Computed values

Within r2SCAN-L, tetragonal AgMg2PtSb2 (P-4m2) is found to have a conventional cell volume of 132.4 Å³ and a number of formula units Z of 1.

monoclinic O8ScTa2Y (P2) was studied in TPSS, where its cell volume equals 148.4 Å³ and its number of atoms in the cell equals 12.

tetragonal CdMgSe2 (I-42d) was studied in DFT (LDA), where its volume of the unit cell equals 419.9 Å³ and its number of atoms in the cell equals 16.

Within PBE+D3(BJ), O2Ti (anatase) is found to have a volume of the unit cell of 137.3 Å³, a number of atoms in the cell of 12 and a volume per atom of 11.44 Å³.